First-principles data

DFT (PBEsol) gives epsilon-tantalum mononitride (space group P-62m) (external pressure of 4 GPa) a lowest zone-centre optic mode frequency (negative when imaginary) of 149.6 cm^-1.

DFT (PBEsol) predicts that GeNaP (space group R3m) has a lowest zone-centre optic mode frequency (negative when imaginary) of 104.8 cm^-1.

DFT-LDA gives Hg2CuTi-type AlCoTi2 a lowest zone-centre optic mode frequency (negative when imaginary) of 167.2 cm^-1.

r2SCAN+D3(BJ) gives MgO2Tl2 (space group R-3m) a lowest zone-centre optic mode frequency (negative when imaginary) of 35.84 cm^-1, an orientation-averaged phonon thermal conductivity at 300 K of 3.499 W/mK, an in-plane (⊥ c) lattice thermal conductivity at 300 K of 4.578 W/mK, a phonon thermal conductivity along the c-axis at 300 K of 1.343 W/mK and an average κL at 300 K (isotopically pure) of 3.508 W/mK.

r2SCAN meta-GGA gives CsH2KPd (space group I4mm) a lowest zone-centre optic mode frequency (negative when imaginary) of 39.02 cm^-1, an average ε∞ of 4.585 and a long-wavelength refractive index n∞ averaged over polarisation directions of 2.141.

DFT (PBEsol) predicts that GePd3Sr (space group Imma) has a lowest zone-centre optic mode frequency (negative when imaginary) of 48.47 cm^-1.

DFT (PBEsol) gives AgAuPt2Zr8 (space group I4/mmm) (biaxial ε∥ = -0.8%, (100) plane) a lowest zone-centre optic mode frequency (negative when imaginary) of 39.55 cm^-1.

PET-OMat-S (machine-learned potential) gives AsCuSr (space group P6_3/mmc) a lowest zone-centre optic mode frequency (negative when imaginary) of 75.63 cm^-1.